Simulation summary

With DFT (r2SCAN), we obtain for Bi2Hf3Zr2 (No. 12) a nearest neighbours (Hf–Bi) of 2.95 Å, a nearest neighbours (Hf–Hf) of 3.04 Å and a nearest neighbours (Zr–Bi) of 3.08 Å.